DFT results

Crystal; Space group; Method; Result
AcClSe; Pnma; r2SCAN+rVV10; "electron mass parallel to the b-axis 0.44 m_e; electron mass parallel to the a-axis 0.49 m_e; c-axis electron effective mass 0.63 m_e"
N₃PaTh; Pnma; r²SCAN; "c-axis electron effective mass 4.4 m_e; electron mass parallel to the a-axis 7.8 m_e; electron mass parallel to the b-axis 10 m_e"
Co₃IrSb₁₂; R3̄; r²SCAN; "in-plane (ab) electron effective mass 0.26 m_e; c-axis electron effective mass 0.13 m_e"
F₂K₅O₄V; Amm2; r²SCAN; "c-axis electron effective mass 4.3 m_e; electron mass parallel to the b-axis 11 m_e; electron mass parallel to the a-axis 37 m_e"
ordered Ga₀.₅Al₀.₅P; P4̄m2; r²SCAN; "in-plane (ab) electron effective mass 0.61 m_e; c-axis electron effective mass 0.40 m_e"
Ac₂CuO₆Sn; C2/m; r²SCAN; "electron mass parallel to the b-axis 4.7 m_e; c-axis electron effective mass 6.0 m_e"
MnSe₅Sr₂Zr; Cmc2₁; r2SCAN+rVV10; "electron mass parallel to the a-axis 0.23 m_e; c-axis electron effective mass 1.3 m_e; electron mass parallel to the b-axis 9.9 m_e"
Br₆La₂Rb; C2/m; r2SCAN+rVV10; "electron mass parallel to the a-axis 0.19 m_e; electron mass parallel to the b-axis 2.6 m_e"
K₂LiPSe₄; Fddd; r2SCAN+rVV10; "electron mass parallel to the a-axis 1.2 m_e; c-axis electron effective mass 1.4 m_e; electron mass parallel to the b-axis 1.6 m_e"
Ba₂GeO₄; P2₁/m; r²SCAN; "electron mass parallel to the b-axis 0.41 m_e; electron effective mass at 7° from the normal to the bc plane 0.45 m_e; electron mass 7° off the c-axis 0.52 m_e"
NbVIr2Ge2; Pm; r²SCAN; "effective electron mass along c* 0.36 m_e; electron mass parallel to the b-axis 0.47 m_e; electron mass parallel to the a-axis 0.47 m_e"
CeO₆Ti₂; C2/c; r²SCAN; effective mass of electrons at an angle of 2° to [101̄] 39 m_e
C₁₄H₂₄Si₂; C2/m; r2SCAN+rVV10; "electron mass 3° off the c-axis 1.3 m_e; electron mass parallel to the b-axis 9.6 m_e; electron effective mass at 3° from the normal to the bc plane 12 m_e"
RbHC₄O₄Cl₆; C2/c; r2SCAN+rVV10; "electron mass 3° off the c-axis 2.2 m_e; electron mass parallel to the b-axis 2.9 m_e; electron effective mass at 3° from the normal to the bc plane 7.2 m_e"
NaLiSn2Br6; R3; r2SCAN+rVV10; "in-plane (ab) electron effective mass 1.2 m_e; c-axis electron effective mass 0.97 m_e"